Computed values

With DFT-r2SCAN, we obtain for NaSc2PaS6 (R3) a computed band gap of 2.11 eV.
With DFT-HSE06, we obtain for Ge4SiTe6 (Cc) a computed band gap of 1.01 eV.